Simulation summary

compound  space group  case  method  result
Ga2SeS  P-3m1  at 600 K  r2SCAN+rVV10  lattice thermal conductivity κL in the a direction 12 W m⁻¹ K⁻¹; lattice contribution to the b-axis thermal conductivity 12 W m⁻¹ K⁻¹; c-axis phonon thermal conductivity kph 0.89 W m⁻¹ K⁻¹
orthorhombic iron oxychloride (FeOCl)  Pmmn, #59  at 300 kelvin  r2SCAN+U+rVV10  phonon thermal conductivity 9.8 W m⁻¹ K⁻¹; kL (no isotope scattering) 10 W m⁻¹ K⁻¹; lattice contribution to the thermal conductivity with 100 nm grains 5.8 W m⁻¹ K⁻¹; lattice component of thermal diffusivity 4.6 mm²/s; heat capacity at constant volume (Cv) 2.11 MJ/(m³ K); mode-heat-capacity-weighted average anharmonic linewidth as a percentage of frequency 2.2
rhombohedral F15Hf3In  R-3c, #167  at 600 kelvin  r²SCAN  lattice thermal conductivity κL in the a direction 1.6 W m⁻¹ K⁻¹; lattice contribution to the b-axis thermal conductivity 1.6 W m⁻¹ K⁻¹; c-axis phonon thermal conductivity kph 2.1 W m⁻¹ K⁻¹
tetragonal BaN2Ti  P4/nmm, #129  at 600 kelvin  r²SCAN  phonon thermal conductivity 4.7 W m⁻¹ K⁻¹; kL (no isotope scattering) 4.7 W m⁻¹ K⁻¹; lattice contribution to the thermal conductivity with 100 nm grains 3.6 W m⁻¹ K⁻¹; lattice component of thermal diffusivity 1.9 mm²/s; heat capacity at constant volume (Cv) 2.43 MJ/(m³ K); mode-heat-capacity-weighted average anharmonic linewidth as a percentage of frequency 3.7
PdP2  C2/c  at 300 K  r²SCAN  phonon thermal conductivity 41 W m⁻¹ K⁻¹; kL (no isotope scattering) 44 W m⁻¹ K⁻¹; lattice contribution to the thermal conductivity with 100 nm grains 16 W m⁻¹ K⁻¹; lattice component of thermal diffusivity 20 mm²/s; heat capacity at constant volume (Cv) 2.07 MJ/(m³ K); mode-heat-capacity-weighted average anharmonic linewidth as a percentage of frequency 0.33
trigonal F6Mg2Zn  P-3m1, #164  at 300 kelvin  r²SCAN  lattice thermal conductivity κL in the a direction 4.3 W m⁻¹ K⁻¹; lattice contribution to the b-axis thermal conductivity 4.3 W m⁻¹ K⁻¹; c-axis phonon thermal conductivity kph 3.5 W m⁻¹ K⁻¹
orthorhombic Ag2GeS4Zn  Pmn21, #31  at 300 kelvin  r²SCAN  lattice thermal conductivity κL in the a direction 1.7 W m⁻¹ K⁻¹; lattice contribution to the b-axis thermal conductivity 0.90 W m⁻¹ K⁻¹; c-axis phonon thermal conductivity kph 1.1 W m⁻¹ K⁻¹
monoclinic Ba2LiN4Re  P21/m, #11  at 300 kelvin  r²SCAN  lattice thermal conductivity κL in the a direction 2.4 W m⁻¹ K⁻¹; lattice contribution to the b-axis thermal conductivity 4.3 W m⁻¹ K⁻¹; c-axis phonon thermal conductivity kph 2.2 W m⁻¹ K⁻¹